formula & space group & system & method & result \\
\hline
RuAgTlF6 & C2 & - & r²SCAN & electron effective mass mn* (density of states) 27 m₀; Nc at 300 K 3.6e+21 per cm³; energy separation to the next conduction band of the same spin 0.00 eV; mh 12 m₀; DOS effective mass m*_DOS (holes) 12 m₀; Nv at 300 K 1e+21 per cm³ \\
In4Zn2Ca3 & C2/m & - & r²SCAN & reflectivity at 450 nm 53 %; reflectivity at 550 nm 61 %; reflectivity at 633 nm 67 %; reflectivity at 650 nm 67 % \\
ZnCuLaSi2 & I-4m2 & - & r²SCAN & shear modulus G 62.8 GPa; elastic modulus 156 GPa; Poisson's ratio (μ) 0.24; mass per unit volume 6.08 g cm⁻³; modulus of hydrostatic compression 101 GPa; elastic anisotropy (universal index) 0.11 \\
Zn2MgCaO4 & I-42m & - & r²SCAN & E(VB) − E(VB−1) 0.14 eV \\
Ru2Bi5O12 & C2/m & neutral O vacancy defect, 8j site at (0.15, 0.25, 0.08), O-rich conditions & r²SCAN & unrelaxed defect formation energy 3.26 eV; total magnetic moment change ΔM 0.0 Bohr magnetons \\
Sr3In4Pb & Cmcm & - & HSE06+SOC & 300 K intrinsic carrier concentration 3.2e+20 per cm³; 600 K intrinsic carrier concentration 3.7e+20 per cm³; 900 K intrinsic carrier concentration 4.6e+20 per cm³ \\
YbPO4 & I4_1/amd & - & r²SCAN & distance to the convex hull 0.0 meV per atom; atomization energy per atom 5.88 eV/atom; mass per unit volume 6.40 g cm⁻³ \\
Sn4SrSe5 & Immm & - & r²SCAN+rVV10 & Sn 5s PDOS per atom integrated over occupied states 1.9; band center ε_5s − E_VBM of occupied Sn states -6.35 eV; Sn 5p PDOS per atom integrated over occupied states 1.7; Se 4p PDOS per atom integrated over occupied states 4.7; band center ε_4p − E_VBM of occupied Se states -3.33 eV \\